First-principles data

HISS gives AgCu₂Sn₄ (C2/m, #12) a calculated VBM–CBM gap of 0.00 eV.

r2SCAN+rVV10 gives Li₂Pb₃NpSe₆ (C2/m, #12) a heat of formation of -1.08 eV/atom.

r²SCAN predicts that CaLaRh₂Al₄ (Amm2, #38) has a spectral width of the hyperbolic regime of 0.00 eV and an average interband contribution to Im(ε) in the 800–2500 nm range of 39.

HSE06 predicts that cubic Mn₃Ga (Fm-3m, #225) (at 6 GPa) has a total magnetic moment per atom of 0.99 μ_B/atom. Experiment gives Mn3Ga (cubic D0_3, Fm-3m) a saturation moment per atom of 0.133 μB (film, 300 K, on V-buffered MgO, possible atomic disorder).

r2SCAN shifted to the HSE06 gap gives NaLiLa2S4 (Imma) a n(0) of 2.24, an electronic contribution to the dielectric constant of 5.04, a refractive index at 589 nm of 2.37, a birefringence in the long-wavelength limit of 0.001, a Δn at 589 nm of 0.002 and a constringence of 13.

r²SCAN gives LaSi₅ (Immm, #71) (remark: metallic, and in good metals electrons carry most of the heat) a K/μ of 1.71, a longitudinal wave velocity of 5.96 km/s, a transverse sound velocity of 3.42 km/s, an average elastic wave velocity vm of 3.80 km/s, a Debye temperature θD of 426 K and a minimum lattice thermal conductivity of 1.0 W/m-K.

r²SCAN gives BiO₂ (C2/c, #15) an elastic constant C46 of -14.5 GPa.

r2SCAN+rVV10 predicts that Ba₃Ag₂As₄ (C2/m, #12) has an interband ε2 at 0.5 eV of 36, an interband ε2 at 0.75 eV of 20, an interband ε2 at 1 eV of 14, an interband ε2 at 1.25 eV of 8.2, an interband ε2 at 1.5 eV of 7.3 and an interband ε2 at 2 eV of 8.9.

r2SCAN+rVV10 gives P-3m1 Ge2Sb2Te5(0001) on R-3m UO2F2(0001) a work of separation of 0.31 J/m2, a shortest interfacial contact distance of 3.50 Å and an interface dipole (ID) of -1.90 eV.

MACE-MPA-0+D3(BJ) (machine-learned potential) gives CaThI₆ (C2/m, #12) a heat of formation of -1.71 eV/atom.

r2SCAN+rVV10 gives K₂Ag₂SrCl₆ (C2/m, #12) a DOS effective mass md* of the conduction band of 0.50 mₑ, an effective density of states in the conduction band at 300 K of 8.9e+18 cm^-3, an energy offset of the second conduction band from the first of 1.77 eV, a hole effective mass of 2.8 mₑ, a mdh* of 3.3 mₑ and an effective density of states in the valence band at 300 K of 1.5e+20 cm^-3.

r²SCAN gives K₂PdHgH₆ (Fm-3m, #225) a calculated spin-orbit-corrected direct band-gap energy of 1.08 eV.

r2SCAN+rVV10 predicts that glassy In-Sn-Si-O (cation ratio In:Sn:Si = 36:34:30) (remark: a learned potential made the glass; this method failed its lab check; its conductivities tend to be low) has a 100 K thermal conductivity by the Allen-Feldman (AF) method of 0.374 W/m-K, a 150 K thermal conductivity by the Allen-Feldman (AF) method of 0.485 W/m-K, a 200 K thermal conductivity by the Allen-Feldman (AF) method of 0.559 W/m-K, a 250 K thermal conductivity by the Allen-Feldman (AF) method of 0.611 W/m-K, a 400 K thermal conductivity by the Allen-Feldman (AF) method of 0.693 W/m-K and a 500 K thermal conductivity by the Allen-Feldman (AF) method of 0.720 W/m-K.

r²SCAN predicts that YAu₃ (P6₃/mmc, #194) has a spectral width of the hyperbolic regime of 0.00 eV and an average interband contribution to Im(ε) in the 800–2500 nm range of 44.

r²SCAN predicts that Sc2Mn3Co (Cmcm) has a Sc 3d electron count per atom (filled states) of 2.0, a centre of gravity of the occupied Sc 3d states with respect to the Fermi energy of -1.59 eV, a Mn 3d electron count per atom (filled states) of 5.7, a centre of gravity of the occupied Mn 3d states with respect to the Fermi energy of -2.83 eV, a Co 3d electron count per atom (filled states) of 7.9 and a centre of gravity of the occupied Co 3d states with respect to the Fermi energy of -1.73 eV.

r2SCAN with HSE06 band edges gives a Cu antisite on the Hf site (Cu_Hf) in Cu₂HfTe₂S (C2/m, #12) (remark: further charges may be stable) a (0/1-) level relative to the valence band maximum of 0.02 eV, a (0/1-) level's depth below the conduction band minimum of 0.38 eV, a (1-/2-) level relative to the valence band maximum of 0.16 eV and a (1-/2-) level's depth below the conduction band minimum of 0.24 eV.